Computed values

At the r²SCAN level, trigonal Zn₂Sr₂O₂TeS (P3m1, No. 156) shows a 1D u_rms(Sr) at 298 K of 0.098 Å, a 1D u_rms(Zn) at 298 K of 0.109 Å, a 1D u_rms(O) at 298 K of 0.100 Å, a 1D u_rms(Te) at 298 K of 0.099 Å and a 1D u_rms(S) at 298 K of 0.095 Å.
According to r²SCAN+rVV10, rhombohedral TiIn₃Y₃Te₈ (R3̄m, No. 166) has a 1D u_rms(Y) at 298 K of 0.105 Å, a 1D u_rms(In) at 298 K of 0.143 Å, a 1D u_rms(Ti) at 298 K of 0.113 Å and a 1D u_rms(Te) at 298 K of 0.107 Å.
At the r²SCAN level, cubic lanthanum(III) oxide shows a 1D u_rms(La) at 298 K of 0.070 Å and a 1D u_rms(O) at 298 K of 0.088 Å.
At the r²SCAN level, CaZnTi2O6 (C2/c) shows a 1D u_rms(Ca) at 298 K of 0.100 Å, a 1D u_rms(Zn) at 298 K of 0.093 Å, a 1D u_rms(Ti) at 298 K of 0.075 Å and a 1D u_rms(O) at 298 K of 0.098 Å.
According to r²SCAN+U, monoclinic W₂Y₂O₇ (C2/m, No. 12) has a 1D u_rms(Y) at 298 K of 0.074 Å, a 1D u_rms(W) at 298 K of 0.054 Å and a 1D u_rms(O) at 298 K of 0.076 Å.
At the r²SCAN+U level, NiMn4O8 (C2/m) shows a 1D u_rms(Ni) at 298 K of 0.073 Å, a 1D u_rms(Mn) at 298 K of 0.068 Å and a 1D u_rms(O) at 298 K of 0.073 Å.
At the r²SCAN level, PtSi2 (Pnnm) shows a 1D u_rms(Pt) at 298 K of 0.064 Å and a 1D u_rms(Si) at 298 K of 0.075 Å.
At the r²SCAN level, tetragonal In₂Ra₃O₅Cl₂ (I4/mmm, No. 139) shows a 1D u_rms(Ra) at 298 K of 0.092 Å, a 1D u_rms(In) at 298 K of 0.072 Å, a 1D u_rms(O) at 298 K of 0.108 Å and a 1D u_rms(Cl) at 298 K of 0.115 Å.